## AlB2SbAs2 [Cm]
PET-OMAD-S (machine-learned potential) results
remark: doubtful: it relaxed to a cell whose proportions differ from the given one's by over 8%
cell volume: 211.7 Å³
number of formula units Z: 2